amorphous Al62Ba38 oxynitride with 35% N | DFT-r2SCAN (remark: a learned potential made the glass) | static k value 12.115